compound, space group, functional, g(E_F) [per eV per atom]
Sr2Mg4InGe3, P-4m2, r²SCAN, 0.23
ZrTi2InN, P4/mmm, r²SCAN, 0.45